DFT results

## TaTiC (R3m)
LAK results
electronic DOS in a window of about ±0.2 eV centered on the Fermi energy: 0.632 states/eV per atom
⟨vF⟩: 3.905 10⁵ m/s

## Cs2TlBi3 (P63/mmc)
r²SCAN+rVV10 results
cell volume per atom: 38.9 Å³/atom

## PdP2Br2 (P21/c)
r²SCAN results
exfoliation energy: 4.9 meV Å⁻²

## SmRu3 (Pm-3m)
GGA-PBE results
density: 11.06 g/cm^3
decomposition energy ΔEd (compound minus competing phases): 499 meV per atom
total density of states (TDOS) at EF: 1.71 per eV per atom

## B3 beryllium sulphide
GW (G₀W₀@PBEsol) results
computed Eg: 4.30 eV
observed: band gap 5.5 eV

## rubidium hexafluorotungstate(V) (RbWF6) (R-3m)
GGA-PBE results
density: 4.29 g/cm^3
decomposition energy ΔEd (compound minus competing phases): -69 meV per atom
cohesive energy per atom: 4.75 eV per atom

## tantalum(V) fluoride (TaF5) (C2/m)
HSE06, of the electrons alone, at long wavelengths results
birefringence: 0.006
refractive index: 1.358

## MgZn2O3 (I-4m2), ε_[001] = +1.5%, uniaxial
GLLB-SC results
effective mass of electrons: 0.32 m_0